Simulation summary

Within r²SCAN+U, Na6NiO4 [Cmc21] (remark: the magnetic order is undecided) is found to have a net magnetic moment of 2.00 μB/formula unit.

Within DFT (r2SCAN), ZrPdSb [#62] is found to have a net magnetic moment of 0.00 μB/formula unit.

Within DFT (r2SCAN), SrBe2TeO6 [#148] is found to have a net magnetic moment of 0.00 μB/formula unit.

Co6GeSi [#123] was studied in DFT (r2SCAN), where its net magnetic moment equals 8.89 μB/formula unit.

Within DFT (PBEsol), BaCa2FeO5 [#71] (remark: doubtful: the k-mesh, or the interpolation on it, may be too coarse; another spin order may be lower) is found to have a net magnetic moment of 2.75 μB/formula unit.

Lu3FeO6 [Cm] was studied in DFT (r2SCAN), where its net magnetic moment equals 0.00 μB/formula unit.

Zn2NiFe3O8 [C2/m] was studied in r²SCAN+U, where its net magnetic moment equals 0.00 μB/formula unit.

Ba8Rh3Ag2 [#12] was studied in DFT (r2SCAN), where its net magnetic moment equals 0.63 μB/formula unit.